DFT results

At the G0W0@r2SCAN level, In2TeO6 (P321, no. 150) shows a calculated smallest direct gap from G₀W₀, neglecting the electron–hole interaction of 3.74 eV.